{"compound": "Sc₄Co₃Pt", "space_group": "Pmmm", "method": "r2SCAN meta-GGA", "average interband ε₂ between 800 and 2500 nm": 14}
{"compound": "CuGaBr4", "space_group": "I-4", "method": "r2SCAN-L", "remark": "doubtful: it relaxed to a cell whose proportions differ from the given one's by over 8%", "m_e* [m_e]": 0.45}
{"compound": "Sr2TmNbO6", "space_group": "Imm2", "method": "r2SCAN+rVV10", "ρ_calc [g/cc]": 6.27, "ΔE vs. competing phases [meV/atom]": 56}
{"compound": "MAX-phase Ti₂AlN(0001) on top of tetragonal ZrSiSe(001)", "method": "r2SCAN+rVV10", "ideal work of separation (W_sep) [J m⁻²]": 2.82, "shortest film–substrate distance [Å]": 2.52, "ΔΦ (film relative to the substrate) [eV]": -0.00651}
{"compound": "BaAgInGe₂", "space_group": "I4̄m2", "method": "r2SCAN meta-GGA", "zz component of the In electric-field-gradient tensor in its principal axis system [×10²¹ V/m²]": -8.20, "(V_xx − V_yy)/V_zz at the In site": 0.00, "abs(C_Q) for In [MHz]": 153, "highest In NQR frequency [MHz]": 25.5, "zz component of the Ge electric-field-gradient tensor in its principal axis system [×10²¹ V/m²]": -8.37, "(V_xx − V_yy)/V_zz at the Ge site": 0.51}
{"compound": "Tl₃Cu₂Br₂Cl₅", "space_group": "I4/mmm", "method": "r2SCAN+U+rVV10", "zz component of the Cu electric-field-gradient tensor in its principal axis system [×10²¹ V/m²]": 7.42, "(V_xx − V_yy)/V_zz at the Cu site": 0.00, "abs(C_Q) for Cu [MHz]": 39.5, "highest Cu NQR frequency [MHz]": 19.7, "zz component of the Br electric-field-gradient tensor in its principal axis system [×10²¹ V/m²]": 27.5, "(V_xx − V_yy)/V_zz at the Br site": 0.00}
{"compound": "La₂MnCd₂P₄", "space_group": "P6₃/mmc", "method": "HSE06 hybrid DFT", "calculated smallest valence-to-conduction band separation at the same k-point [eV]": 0.85}
{"compound": "Bi14Mo5O36", "space_group": "C2", "system": "interstitial H", "method": "r2SCAN with HSE06 band edges", "remark": "further charges may be stable", "ZPL for capture of a valence-band hole (initial charge state 0) [eV]": 2.83, "lattice reorganization energy λ (h⁺ capture, initial q = 0) [eV]": 0.94, "average vibrational quantum for hole capture by a center of charge 0 [meV]": 69, "classical barrier ΔE_b for non-radiative hole capture in the 0 charge state [eV]": 0.96, "free-to-bound emission peak (radiative hole capture, initial q = 0) [eV]": 1.89, "PL FWHM (300 K, hole capture, initial charge 0) [eV]": 0.64}
{"compound": "SrScMgPt₂", "space_group": "I4̄m2", "method": "r2SCAN meta-GGA", "abs(C_Q) for Sc [MHz]": 10.4, "highest Sc NQR frequency [MHz]": 2.23, "zz component of the Mg electric-field-gradient tensor in its principal axis system [×10²¹ V/m²]": 0.63, "(V_xx − V_yy)/V_zz at the Mg site": 0.00, "abs(C_Q) for Mg [MHz]": 3.03, "highest Mg NQR frequency [MHz]": 0.908}
{"compound": "wurtzite indium nitride", "method": "r2SCAN meta-GGA", "G-modulus [GPa]": 57, "Young's modulus (Y) [GPa]": 150}
{"compound": "Ag₂BeGeSe₄", "space_group": "I4̄", "system": "F replacing Se", "method": "r2SCAN with HSE06 band edges", "(1+/0) defect level above the top of the valence band [eV]": 0.53, "(1+/0) defect level below the bottom of the conduction band [eV]": 1.16, "(0/1-) defect level above the top of the valence band [eV]": 0.83, "(0/1-) defect level below the bottom of the conduction band [eV]": 0.86}
{"compound": "ZnC₄N₄H₂S₆", "space_group": "Pbcn", "method": "HSE06 hybrid DFT", "calculated smallest valence-to-conduction band separation at the same k-point [eV]": 3.29, "calculated E_g (with SOC) [eV]": 3.29}